Simulation summary

Crystal, Symmetry, Theory, Result
alpha-PbO2-type SnO2, "Pbcn, No. 60", r2SCAN meta-GGA, unit cell volume (12 atoms) 142.4 Å³
RbSbF3Br, "P-1, No. 2", DFT (PBEsol), unit cell volume 266.2 Å³; number of atoms in the cell 12
EuMnO3, Pnma, optB88-vdW, unit cell volume (20 atoms) 224.6 Å³
Ge15Si, "Pm, No. 6", DFT (PBEsol), unit cell volume 363.8 Å³; number of atoms in the cell 16; volume per atom 22.74 Å³
RbCoP, "P4/nmm, No. 129", r2SCAN+rVV10, unit cell volume 157.6 Å³; number of atoms in the cell 6
MnRu4Ir, Pm, PET-OMat-S (machine-learned potential), unit cell volume (6 atoms) 81.69 Å³; volume per atom 13.62 Å³
CsInW2O8, P-3m1, r2SCAN meta-GGA, unit cell volume 244.7 Å³; number of atoms in the cell 12; volume per atom 20.39 Å³
AlB3As4, Pmm2, PBE+D3, unit cell volume 161.3 Å³; number of atoms in the cell 8
YAu3, Pmmn, r2SCAN0, unit cell volume (Z = 2) 158.0 Å³
Co3IrPd4, "P4mm, No. 99", r2SCAN meta-GGA, unit cell volume 108.0 Å³; number of atoms in the cell 8
Hf3PtZn2, "P-3m1, No. 164", r2SCAN meta-GGA, unit cell volume (Z = 1) 107.5 Å³
Si2GeO6, "C2, No. 5", rigid-ion Morse (force field), unit cell volume (18 atoms) 247.4 Å³
Heusler TiRu2Sn, "Fm-3m, No. 225", DFT (PBEsol), unit cell volume (Z = 4) 240.8 Å³; volume per atom 15.05 Å³
Ba, Im-3m, PET-MAD-S 1.6 (machine-learned potential), unit cell volume 125.9 Å³; number of atoms in the cell 2
InAl5Sb6, "C222, No. 21", DFT (PBEsol), unit cell volume 723.2 Å³; number of atoms in the cell 24
AgBr, "P6_3/mmc, No. 194", r2SCAN+rVV10, unit cell volume (4 atoms) 95.12 Å³; volume per atom 23.78 Å³
elpasolite Cs2NaGdCl6, -, r2SCAN meta-GGA, unit cell volume (40 atoms) 1261 Å³; volume per atom 31.53 Å³
BaBi2Sb, "P4/mmm, No. 123", r2SCAN+rVV10, unit cell volume 129.5 Å³; number of formula units Z 1; volume per atom 32.38 Å³
ScPd6Al, "P4/mmm, No. 123", r2SCAN meta-GGA, unit cell volume (8 atoms) 120.8 Å³
NiCuAl, "P3m1, No. 156", DFT (PBE), unit cell volume 37.54 Å³; number of atoms in the cell 3; volume per atom 12.51 Å³
Ta5Fe, "P4/mmm, No. 123", MACE-MPA-0 (machine-learned potential), unit cell volume 102.1 Å³; number of formula units Z 1; volume per atom 17.02 Å³
SrHgSn, P63mc, r2SCAN meta-GGA, unit cell volume (Z = 2) 175.6 Å³
GaY2H9, P-3m1, DFT (PBE), unit cell volume 190.1 Å³; number of formula units Z 1; volume per atom 15.84 Å³
B2 MgLa, "Pm-3m, No. 221", DFT (PBE), unit cell volume 62.26 Å³; number of formula units Z 1